Computed values

formula; space group; theory; result
ZrMoTe4; P-6m2; rev-vdW-DF2; unit cell volume (6 atoms) 165.2 Å³
AuAg2Sn; P3m1; r2SCAN meta-GGA; "unit cell volume 78.12 Å³; number of formula units Z 1"
UAu2Si; Cmcm, #63; r2SCAN meta-GGA; "unit cell volume 328.6 Å³; number of formula units Z 4"
ZnFeSi2O6; C2/c, #15; r²SCAN+U; unit cell volume (40 atoms) 453.2 Å³